r2SCAN meta-GGA gives Ag₂F₃ [R3̄c, no. 167] a reflectance (450 nm) of 3 %, a reflectance (550 nm) of 2 %, a reflectance (633 nm) of 11 % and a reflectance (650 nm) of 12 %.
r²SCAN + SOC predicts that Ti2MnFe [P4/mmm] has a magnetic anisotropy constant of 0.26 MJ/m³, a magnetic anisotropy energy of 0.045 meV per magnetic atom, a magnetic hardness parameter of 1.70, a bound on the energy product of 23 kJ/m³ and a spin magnetisation of 0.34 T.
r²SCAN with HSE06 band edges predicts that the Cd_Hg defect in ordered Hg₀.₅Cd₀.₅O [C2/m, no. 12] (at the chemical potentials of the host's decomposition phases) (remark: The perfect crystal gains by a distortion that a defect or a carrier set off in another calculation, so it is probably unstable at 0 K, and these numbers are for the undistorted form) has a formation energy with Fermi level at valence band top (charge 0) of 1.03 eV.
r²SCAN+rVV10 predicts that BiIn2SbTe4 [P2/m] has a permittivity at 633 nm (ε1) of -14 and a permittivity at 633 nm (ε2) of 23.